First-principles data

## hexagonal Nb3 O6 Y1 in P-62m
the RPA on formation and cohesion (on r2SCAN's orbitals) results
formation energy by the RPA: -2.92 eV per atom
cohesive energy by the RPA: 6.91 eV per atom

## tetragonal Mn2 Nd1 Si2 in I4/mmm, (001) surface
DFT (r2SCAN) results
work function: 2.49 eV

## monoclinic F3 Fe1 H9 N3 in P2<sub>1</sub>/c
r2SCAN+U+rVV10 results
volume: 8.3 Å³/atom

## orthorhombic Co2 In1 Ni2 U1 in Imm2
DFT-PBEsol results
volume: 13.6 Å³/atom

## InGaP (93.75% In)/InGaP (81.25% In) heterojunction grown on InP(001)
HSE06+SOC results
electron barrier from the first layer into the second: 0.057 eV
hole barrier from the first layer into the second: -0.053 eV
computed first layer's gap: 1.365 eV
computed second layer's gap: 1.368 eV

## tetragonal ordered W<sub>0.5</sub>Mo<sub>0.5</sub>Rh in I4/mmm
DFT (r2SCAN) results
resistivity from phonons at 300 K (in the basal plane): 7.113 μΩ cm
resistivity from phonons at 300 K (along c): 6.732 μΩ cm
electron-phonon coupling constant λ: 0.336
electrons' mean free path at 300 K: 13.48 nm

## monoclinic B2 K1 O6 Sb1 in Cc
DFT (r2SCAN) results
largest clamped film e31f: 0.39 C/m²
largest harvesting figure: 2.4 GPa

## orthorhombic Gd3 N1 O1 Te2 in Pnma
r2SCAN and PBEsol results
strongest infrared line: 324 cm-1
strongest infrared line's intensity: 1725 km/mol
total infrared intensity: 6530 km/mol
highest polar longitudinal frequency: 600 cm-1